Task: estimate the r²SCAN result for MgAgZnAl in F-43m.
Answer: real part of the dielectric function at 633 nm -43 and imaginary part of the dielectric function at 633 nm 29

Task: estimate the r²SCAN result for dimanganese arsenide (Mn2As) in P4/nmm.
Answer: real part of the dielectric function at 633 nm 6.4 and imaginary part of the dielectric function at 633 nm 17

Q: What does r²SCAN give for TaMo6 in R-3?
A: The real part of the dielectric function at 633 nm is -1.4 and the imaginary part of the dielectric function at 633 nm is 28.

Task: estimate the r²SCAN result for Zr2CuAl8 in P4/mmm.
Answer: real part of the dielectric function at 633 nm -2.4 and imaginary part of the dielectric function at 633 nm 18

Task: estimate the r2SCAN+rVV10 result for Y5CuTe4 in I4/m.
Answer: real part of the dielectric function at 633 nm 2.2 and imaginary part of the dielectric function at 633 nm 7.5

Task: estimate the r²SCAN result for La3Ga5TaO14 in P321.
Answer: real part of the dielectric function at 633 nm 2.9 and imaginary part of the dielectric function at 633 nm 0.66

Q: What does r²SCAN give for La2NiIr2 in Immm?
A: The real part of the dielectric function at 633 nm is 0.55 and the imaginary part of the dielectric function at 633 nm is 27.

Task: estimate the r2SCAN+rVV10 result for RbMo3Te3 in P63/m.
Answer: real part of the dielectric function at 633 nm 14 and imaginary part of the dielectric function at 633 nm 7.1

Q: What does r²SCAN give for Y3CS2 in C2/m?
A: The real part of the dielectric function at 633 nm is 5.2 and the imaginary part of the dielectric function at 633 nm is 2.0.

Q: What does r²SCAN give for Ti2MnIr2CuAl2 in P-4m2?
A: The real part of the dielectric function at 633 nm is 17 and the imaginary part of the dielectric function at 633 nm is 21.

Q: What does r²SCAN give for LaMg8Zn4 in I4/mmm?
A: The real part of the dielectric function at 633 nm is -24 and the imaginary part of the dielectric function at 633 nm is 25.

Task: estimate the r²SCAN result for Ca2AuZn3 in Fmmm.
Answer: real part of the dielectric function at 633 nm -14 and imaginary part of the dielectric function at 633 nm 8.3

Q: What does r²SCAN give for ZnGaAl14 in Amm2?
A: The real part of the dielectric function at 633 nm is -62 and the imaginary part of the dielectric function at 633 nm is 23.

Q: What does r²SCAN give for Zr6ZnGa5 in Immm?
A: The real part of the dielectric function at 633 nm is 1.5 and the imaginary part of the dielectric function at 633 nm is 19.

Q: What does r²SCAN give for CaYCuSi3 in Fmmm?
A: The real part of the dielectric function at 633 nm is 6.8 and the imaginary part of the dielectric function at 633 nm is 18.

Task: estimate the r²SCAN result for Ba4Nb4O11 in P4/mmm.
Answer: real part of the dielectric function at 633 nm -1.6 and imaginary part of the dielectric function at 633 nm 1.6

Q: What does r²SCAN give for Ba2In4Ga3Sn in P-4m2?
A: The real part of the dielectric function at 633 nm is -2.3 and the imaginary part of the dielectric function at 633 nm is 26.

Q: What does r²SCAN give for Y2Rh4Ge3Sb in P-4m2?
A: The real part of the dielectric function at 633 nm is -3.4 and the imaginary part of the dielectric function at 633 nm is 16.

Task: estimate the r²SCAN result for Y3Au2Ga4 in C2/m.
Answer: real part of the dielectric function at 633 nm -2.9 and imaginary part of the dielectric function at 633 nm 20

Task: estimate the r²SCAN result for SrCaGa in Pnma.
Answer: real part of the dielectric function at 633 nm -8.3 and imaginary part of the dielectric function at 633 nm 8.1

Q: What does r²SCAN give for ScPd6Cu in P4/mmm?
A: The real part of the dielectric function at 633 nm is 2.5 and the imaginary part of the dielectric function at 633 nm is 19.

Q: What does r²SCAN give for Sr2Au17 in R-3m?
A: The real part of the dielectric function at 633 nm is -11 and the imaginary part of the dielectric function at 633 nm is 9.3.

Q: What does r²SCAN give for YPtSi in P-6m2?
A: The real part of the dielectric function at 633 nm is -10 and the imaginary part of the dielectric function at 633 nm is 12.

Q: What does r²SCAN give for Mg2NiCu in P4/mmm?
A: The real part of the dielectric function at 633 nm is -7.4 and the imaginary part of the dielectric function at 633 nm is 14.